At the PBEsol level, a neutral Ru vacancy (8-fold site) in Nb2Ru3Al (space group P4/mmm) (24-atom cell, from the pure elements) shows a defect formation enthalpy ΔH$_{f}$ of 1.3 eV.
According to PBEsol, Pt$_{2}$PdSc$_{4}$ (space group I4/mmm) has a formation energy per atom of -0.9 eV atom⁻¹.
At the r²SCAN+rVV10 level, C$_{7}$H$_{7}$N$_{3}$ (space group Pca2$_{1}$) shows an energy above the convex hull of 174 meV atom⁻¹, an atomisation energy per atom of 5.01 eV atom⁻¹ and a density of 1.39 g cm⁻³.
According to r²SCAN, Ag$_{2}$Ni$_{4}$Si$_{7}$ (space group C2/m) has a mean imaginary part of the interband dielectric function from 800 to 2500 nm of 31.
At the r²SCAN level, VP3 (space group Imm2) shows an α$_{s}$ (opaque sample) of 50 %, a T$_{lum}$ (film thickness 10 nm) of 19 %, a spectral extent of optical hyperbolicity of 0.00 eV and a mean imaginary part of the interband dielectric function from 800 to 2500 nm of 15.
At the r²SCAN level, Al$_{6}$PdIr$_{5}$ (space group Cmmm) shows a 11 component of the elastic stiffness tensor in Voigt notation of 392 GPa, a 12 component of the elastic stiffness tensor in Voigt notation of 129 GPa, a 13 component of the elastic stiffness tensor in Voigt notation of 177 GPa, a 22 component of the elastic stiffness tensor in Voigt notation of 390 GPa, a 23 component of the elastic stiffness tensor in Voigt notation of 178 GPa and a 33 component of the elastic stiffness tensor in Voigt notation of 370 GPa.
According to HSE06+D3, In$_{7}$YSb$_{24}$S$_{48}$ (space group Cm) has a bandgap calculated with spin–orbit coupling (SOC) of 1.80 eV, a density of 4.54 g cm⁻³ and a signed distance to the hull of all other phases (positive above) of 123 meV atom⁻¹.
At the r²SCAN level, Cr$_{5}$NiS$_{8}$ (space group P2/m) shows a formation energy per atom of -1.0 eV atom⁻¹.
At the r²SCAN level, Zn$_{4}$AuPd$_{2}$ (space group I4/mmm) shows a principal EFG component V$_{zz}$ at the Pd site of 6.49 ×10²¹ V/m², a η$_{Q}$(Pd) of 0.83, a magnitude of e²qQ/h at the Pd site of 104 MHz, a highest ν$_{NQR}$(Pd) of 28.2 MHz, a principal EFG component V$_{zz}$ at the Zn site of 6.92 ×10²¹ V/m² and a η$_{Q}$(Zn) of 0.25.
At the r²SCAN level, IrNb (space group P4/mmm) (remark: has imaginary modes) shows a wavenumber of the most imaginary phonon mode of -46 cm-1 and a maximum phonon frequency of 270 cm-1.
At the HSE06 level, Zn$_{2}$Ru (space group P4/mmm) shows a formation energy per atom of 0.0 eV atom⁻¹.
According to r²SCAN+rVV10, cubic tetrairon nitride (100) on orthorhombic Bi$_{2}$GeO$_{5}$(100) (remark: this method failed a lab check: work of separation) has an ideal work of separation of 2.52 J m⁻².